Simulation summary

Compound	Symmetry	Method	Result
WC-type ZrTe	-	OFR2	volume of the conventional unit cell (2 atoms) 47.32 Å³
K<sub>2</sub>Ca<sub>9</sub>Ni<sub>6</sub>Ru<sub>18</sub>P<sub>24</sub>	Cmm2	r2SCAN	volume of the conventional unit cell (Z = 2) 2004 Å³
Mg2Hg3SSe4	R3m	PET-OMat-S (machine-learned potential)	volume of the conventional unit cell (hexagonal axes) 854.1 Å³; number of formula units Z 3; volume per atom 28.47 Å³
NbI2Cl2	Immm	rev-vdW-DF2	volume of the conventional unit cell 597.8 Å³; number of atoms in the cell 20
RbFeCrF<sub>6</sub>	Imma	PBE+U	volume of the conventional unit cell (36 atoms) 584.3 Å³; volume per atom 16.23 Å³
Ti	P6/mmm	revTPSS	volume of the conventional unit cell 50.09 Å³; number of atoms in the cell 3; volume per atom 16.70 Å³
PbGe<sub>3</sub>	P3m1	LDA	volume of the conventional unit cell (4 atoms) 104.3 Å³; volume per atom 26.08 Å³
Mg3Y2Au4	P-3m1	PBEsol	volume of the conventional unit cell 183.7 Å³; number of formula units Z 1
CsRbK2Cl4	P2/m	r2SCAN	volume of the conventional unit cell (8 atoms) 281.2 Å³
BaV<sub>3</sub>O<sub>8</sub>	P2<sub>1</sub>/m	r2SCAN	volume of the conventional unit cell (24 atoms) 323.0 Å³; volume per atom 13.46 Å³
InGaSe<sub>2</sub>	R3m	PBE+D3(BJ)	volume of the conventional unit cell (hexagonal axes) 320.9 Å³; number of formula units Z 3
TaVMo<sub>4</sub>	Cmmm	r2SCAN	volume of the conventional unit cell 187.0 Å³; number of atoms in the cell 12
Pt<sub>2</sub>Ag	I4<sub>1</sub>/amd	EAM (force field)	volume of the conventional unit cell (Z = 4) 191.3 Å³
Cd<sub>3</sub>SnSe<sub>2</sub>Te<sub>2</sub>	R3m	r2SCAN	volume of the conventional unit cell (hexagonal axes, 24 atoms) 635.3 Å³
Y<sub>2</sub>ZnSnO<sub>6</sub>	C2/m	r2SCAN	volume of the conventional unit cell 248.8 Å³; number of atoms in the cell 20
Na<sub>4</sub>AlGe	P4/nmm	PBEsol	volume of the conventional unit cell (Z = 4) 687.4 Å³
NiCu	C2/m	r2SCAN	volume of the conventional unit cell (8 atoms) 87.21 Å³
PdRh<sub>2</sub>Pt	I-4m2	r2SCAN	volume of the conventional unit cell 115.0 Å³; number of atoms in the cell 8; volume per atom 14.38 Å³
Pb<sub>3</sub>Cd<sub>3</sub>SSe<sub>5</sub>	P3m1	PET-OMat-S (machine-learned potential)	volume of the conventional unit cell 408.2 Å³; number of atoms in the cell 12
Cd<sub>5</sub>Zn<sub>2</sub>Se<sub>7</sub>	R3m	HSE06	volume of the conventional unit cell (hexagonal axes, 42 atoms) 1145 Å³; volume per atom 27.27 Å³
CrHfSnO<sub>6</sub>	P-31c	r2SCAN+U	volume of the conventional unit cell 200.5 Å³; number of formula units Z 2
LiCoO2	Fd-3m, #227	r2SCAN	volume of the conventional unit cell 506.2 Å³; number of formula units Z 16; volume per atom 7.910 Å³
Mg<sub>2</sub>CuAl	Amm2	vdW-DF3-opt2	volume of the conventional unit cell (8 atoms) 139.8 Å³; volume per atom 17.48 Å³
ZnInAl<sub>2</sub>As<sub>3</sub>Se	Pmm2	HSE06	volume of the conventional unit cell 194.2 Å³; number of atoms in the cell 8